Task: estimate the HSE06 hybrid DFT result for tetragonal PbGeP2 [No. 122].
Answer: formation energy per atom 0.11 eV/atom

Task: estimate the r2SCAN meta-GGA result for rhombohedral Zr3Fe5Co3Al [No. 160].
Answer: formation energy per atom -0.22 eV/atom

Q: What does HSE06 hybrid DFT give for HgMnSSe [Cm]?
A: The formation energy per atom is -0.68 eV/atom.

Task: estimate the r2SCAN meta-GGA result for orthorhombic Fe3Co2Pt3 [No. 71].
Answer: formation energy per atom -0.22 eV/atom

Task: estimate the r2SCAN meta-GGA result for cubic Am2Ta2O7 [No. 227].
Answer: formation energy per atom -3.15 eV/atom

Task: estimate the RPA@r2SCAN result for tetragonal NbV5Ir2 [No. 115].
Answer: formation energy per atom -0.47 eV/atom

Task: estimate the HSE06 hybrid DFT result for monoclinic Y2FeMoO6 [No. 14].
Answer: formation energy per atom -2.73 eV/atom

Task: estimate the DFT (PBEsol) result for Y2In2AlN5 [R-3m].
Answer: formation energy per atom -0.83 eV/atom

Task: estimate the PET-MAD-S 1.6 (machine-learned potential) result for orthorhombic Cu6SnTeSe4S4 [No. 44].
Answer: formation energy per atom -0.17 eV/atom

Task: estimate the r2SCANh result for monoclinic RaTi5O11 [No. 14].
Answer: formation energy per atom -3.39 eV/atom

Q: What does WC give for trigonal CsK2F3 [No. 164]?
A: The formation energy per atom is -2.87 eV/atom.

Q: What does r2SCAN+U give for tetragonal GeV3O9 [No. 130]?
A: The formation energy per atom is -2.21 eV/atom.

Task: estimate the r2SCAN meta-GGA result for tetragonal Hg3ZnTe4 [No. 121].
Answer: formation energy per atom -0.29 eV/atom

Task: estimate the r2SCAN+SOC result for tetragonal MgLaZnIn2 [No. 119].
Answer: formation energy per atom -0.44 eV/atom

Task: estimate the r2SCAN meta-GGA result for trigonal NbW2Se4Te2 [No. 156] (remark: doubtful: it includes the strain energy of another functional's geometry).
Answer: formation energy per atom -0.51 eV/atom

Q: What does HSEsol give for MgCu2-type TmPt2?
A: The formation energy per atom is -1.24 eV/atom.

Q: What does r2SCAN+rVV10 give for Tl3Er2YS6 [C2/m]?
A: The formation energy per atom is -1.74 eV/atom.

Task: estimate the r2SCAN+U result for monoclinic Ac3MnGa2O9 [No. 12].
Answer: formation energy per atom -3.02 eV/atom

Task: estimate the WC result for rhombohedral KNa2P [No. 160] (remark: doubtful: it includes the strain energy of another functional's geometry).
Answer: formation energy per atom -0.27 eV/atom

Q: What does r2SCAN meta-GGA give for cubic ScCuAgZn [No. 216]?
A: The formation energy per atom is -0.20 eV/atom.

Task: estimate the r2SCAN meta-GGA result for tetragonal Zr5Ge2Te [No. 140].
Answer: formation energy per atom -0.87 eV/atom

Q: What does r2SCAN meta-GGA give for Ca2MgZn [Cmcm]?
A: The formation energy per atom is -0.17 eV/atom.

Q: What does r2SCAN meta-GGA give for D019 Fe3Ge [P63/mmc]?
A: The formation energy per atom is -0.04 eV/atom.

Task: estimate the rev-vdW-DF2 result for tetragonal GeSeS [No. 115] (2:2 superlattice).
Answer: formation energy per atom -0.28 eV/atom

Task: estimate the r2SCAN+rVV10 result for triclinic C2H9N4NaO3S [No. 2].
Answer: formation energy per atom -0.55 eV/atom

Q: What does DFT (PBEsol) give for tetragonal La3YO4F4 [No. 107]?
A: The formation energy per atom is -3.88 eV/atom.

Q: What does r2SCAN meta-GGA give for BaLaMnH6 [F-43m]?
A: The formation energy per atom is -0.50 eV/atom.

Task: estimate the r2SCAN meta-GGA result for hexagonal La2Rh3C2 [No. 194].
Answer: formation energy per atom -0.35 eV/atom

Q: What does r2SCAN meta-GGA give for hexagonal CsNaSeO4 [No. 173]?
A: The formation energy per atom is -1.51 eV/atom.

Q: What does r2SCAN meta-GGA give for monoclinic Sr3BiAlO6 [No. 14]?
A: The formation energy per atom is -2.76 eV/atom.

Q: What does r2SCAN+rVV10 give for monoclinic Ti(TeO3)2 [No. 4]?
A: The formation energy per atom is -1.86 eV/atom.

Q: What does TPSS give for AgHg2InSe4 [Cm] (remark: doubtful: it includes the strain energy of another functional's geometry)?
A: The formation energy per atom is -0.26 eV/atom.